Calculated properties

DFT (r2SCAN) run on C3CsN3Re (Fm-3m) finished: volume = 18 Å^3/atom
r²SCAN+SOC run on KAl(CO3)(OH)2 (Cmcm), holes finished: Seebeck coefficient at 600 K and a carrier concentration of 1e+18 cm⁻³ = 769 μV K⁻¹, Seebeck coefficient at 600 K and a carrier concentration of 1e+19 cm⁻³ = 571 μV K⁻¹, Seebeck coefficient at 600 K and a carrier concentration of 1e+20 cm⁻³ = 373 μV K⁻¹, Seebeck coefficient at 600 K and a carrier concentration of 1e+21 cm⁻³ = 181 μV K⁻¹
r²SCAN+rVV10 run on C13H10N2O8 (P-1) finished: E above hull = 174 meV/atom, atomisation energy per atom = 5.26 eV/atom, density = 1.77 g cm⁻³
hybrid DFT (HSE06) run on KNaS3Zr (C2/c) finished: computed energy gap = 2.8 eV